Computed values

orthorhombic Ag2SO4 (Fddd) by r2SCAN => formation energy -0.99 eV atom⁻¹; vs measured: formation enthalpy -170.5 kcal/mol, or -1.0562 eV/atom (II, 298 K)